First-principles data

- tetragonal LiO₂Sc (I4₁/amd, #141): PBEsol, with HSE06's band energies acoustic phonon contribution to electron resistivity (to the nearest 5%) 5 %, momentum relaxation time τ_m of electrons 27 fs, μ_e (best axis, full e–ph matrix elements) 89 cm²/Vs, magnitude of the thermoelectric power α for electron doping of 10¹⁸ cm⁻³ within that model 420 μV/K, conduction-band density-of-states mass from the HSE06 band structure 0.81 mₑ, in-plane (basal) mobility of electrons in a uniaxial crystal 89 cm²/Vs